DFT results

Within r2SCAN, Na4CuPt3O8 (#12) is found to have a unit cell volume of 378.9 Å³ and a number of formula units Z of 2.
CsCl-type MnHg (#221) was studied in PBE, where its unit-cell volume (Z = 1) equals 36.23 Å³.